Computed values

[DFT (r2SCAN)] AcSbO4 in P2_1/c, no. 14, Mössbauer signal from 121Sb nuclei: Sb isomer shift δ (vs. InSb) = 7.93 mm/s, antimony nuclear quadrupole coupling e²Qq = -1.82 mm/s, electric field gradient (EFG) V_zz at antimony nuclei = 4.15 ×10²¹ V/m², electric field gradient asymmetry η at the antimony nucleus = 0.92
[DFT (r2SCAN)] Ti10Ga3Sb3 (titanium gallium antimonide) in P-62m, no. 189, Mössbauer signal from 121Sb nuclei: Sb isomer shift δ (vs. InSb) = 2.20 mm/s, antimony nuclear quadrupole coupling e²Qq = -4.73 mm/s, electric field gradient (EFG) V_zz at antimony nuclei = 10.8 ×10²¹ V/m², electric field gradient asymmetry η at the antimony nucleus = 0.95
[r²SCAN+rVV10] La4SbP2Se in P2/m, no. 10, Mössbauer signal from 121Sb nuclei: Sb isomer shift δ (vs. InSb) = 1.02 mm/s, antimony nuclear quadrupole coupling e²Qq = -0.53 mm/s, electric field gradient (EFG) V_zz at antimony nuclei = 1.21 ×10²¹ V/m², electric field gradient asymmetry η at the antimony nucleus = 0.47
[r²SCAN+rVV10] InSbTe2 in R3m, no. 160, Mössbauer signal from 121Sb nuclei: Sb isomer shift δ (vs. InSb) = -6.32 mm/s, antimony nuclear quadrupole coupling e²Qq = -0.19 mm/s, electric field gradient (EFG) V_zz at antimony nuclei = 0.42 ×10²¹ V/m², electric field gradient asymmetry η at the antimony nucleus = 0.00
[DFT (r2SCAN)] SrAu5Sb2 (strontium gold antimonide) in Immm, no. 71, Mössbauer signal from 121Sb nuclei: Sb isomer shift δ (vs. InSb) = -0.58 mm/s, antimony nuclear quadrupole coupling e²Qq = -0.59 mm/s, electric field gradient (EFG) V_zz at antimony nuclei = 1.34 ×10²¹ V/m², electric field gradient asymmetry η at the antimony nucleus = 0.20
[DFT (r2SCAN)] Ta2Rh2InSb (tantalum rhodium indium antimonide) in I-42d, no. 122, Mössbauer signal from 121Sb nuclei: Sb isomer shift δ (vs. InSb) = 2.93 mm/s, antimony nuclear quadrupole coupling e²Qq = -0.56 mm/s, electric field gradient (EFG) V_zz at antimony nuclei = 1.28 ×10²¹ V/m², electric field gradient asymmetry η at the antimony nucleus = 0.00
[DFT (r2SCAN)] Ag3SbI2F6 in C2/m, no. 12, Mössbauer signal from 121Sb nuclei: Sb isomer shift δ (vs. InSb) = 9.64 mm/s, antimony nuclear quadrupole coupling e²Qq = -0.77 mm/s, electric field gradient (EFG) V_zz at antimony nuclei = 1.76 ×10²¹ V/m², electric field gradient asymmetry η at the antimony nucleus = 0.08
[DFT (r2SCAN)] K2Y2Sb2S9 in Pba2, 121Sb Mössbauer spectrum: Sb isomer shift δ (vs. InSb) = -5.59 mm/s, antimony nuclear quadrupole coupling e²Qq = 7.19 mm/s, electric field gradient (EFG) V_zz at antimony nuclei = -16.4 ×10²¹ V/m², electric field gradient asymmetry η at the antimony nucleus = 0.35
[DFT (r2SCAN)] LaRb3Sb2O8 in P-3m1, no. 164, Mössbauer signal from 121Sb nuclei: Sb isomer shift δ (vs. InSb) = 6.19 mm/s, antimony nuclear quadrupole coupling e²Qq = 5.69 mm/s, electric field gradient (EFG) V_zz at antimony nuclei = -13.0 ×10²¹ V/m², electric field gradient asymmetry η at the antimony nucleus = 0.00
[r²SCAN+rVV10] SrRhSb (strontium rhodium antimonide) in P2_1/c, no. 14, Mössbauer signal from 121Sb nuclei: Sb isomer shift δ (vs. InSb) = 1.34 mm/s, antimony nuclear quadrupole coupling e²Qq = 7.58 mm/s, electric field gradient (EFG) V_zz at antimony nuclei = 17.3 ×10²¹ V/m², electric field gradient asymmetry η at the antimony nucleus = 1
[r²SCAN+rVV10] BiSr2BaNa3Sb2 in Amm2, no. 38, Mössbauer signal from 121Sb nuclei: Sb isomer shift δ (vs. InSb) = 1.39 mm/s, antimony nuclear quadrupole coupling e²Qq = -1.06 mm/s, electric field gradient (EFG) V_zz at antimony nuclei = 2.42 ×10²¹ V/m², electric field gradient asymmetry η at the antimony nucleus = 0.41
[DFT (r2SCAN)] ScSbO4 in Cmmm, no. 65, Mössbauer signal from 121Sb nuclei: Sb isomer shift δ (vs. InSb) = 8.11 mm/s, antimony nuclear quadrupole coupling e²Qq = -5.36 mm/s, electric field gradient (EFG) V_zz at antimony nuclei = 12.2 ×10²¹ V/m², electric field gradient asymmetry η at the antimony nucleus = 0.93
[DFT (r2SCAN)] TiCrSb (titanium chromium antimonide) in Pnma, no. 62, Mössbauer signal from 121Sb nuclei: Sb isomer shift δ (vs. InSb) = 2.51 mm/s, antimony nuclear quadrupole coupling e²Qq = 1.41 mm/s, electric field gradient (EFG) V_zz at antimony nuclei = -3.21 ×10²¹ V/m², electric field gradient asymmetry η at the antimony nucleus = 0.40
[r²SCAN+rVV10] Rb3SbAt in C2/m, no. 12, Mössbauer signal from 121Sb nuclei: Sb isomer shift δ (vs. InSb) = 0.58 mm/s, antimony nuclear quadrupole coupling e²Qq = -19.24 mm/s, electric field gradient (EFG) V_zz at antimony nuclei = 43.9 ×10²¹ V/m², electric field gradient asymmetry η at the antimony nucleus = 0.04
[DFT (r2SCAN)] ScCoSb (scandium cobalt antimonide) in F-43m, no. 216, Mössbauer signal from 121Sb nuclei: Sb isomer shift δ (vs. InSb) = 2.46 mm/s, antimony nuclear quadrupole coupling e²Qq = 0.52 mm/s, electric field gradient (EFG) V_zz at antimony nuclei = -1.20 ×10²¹ V/m², electric field gradient asymmetry η at the antimony nucleus = 0.00
[DFT (r2SCAN)] Ti2CSb in R-3m, no. 166, Mössbauer signal from 121Sb nuclei: Sb isomer shift δ (vs. InSb) = -0.42 mm/s, antimony nuclear quadrupole coupling e²Qq = 12.14 mm/s, electric field gradient (EFG) V_zz at antimony nuclei = -27.7 ×10²¹ V/m², electric field gradient asymmetry η at the antimony nucleus = 0.00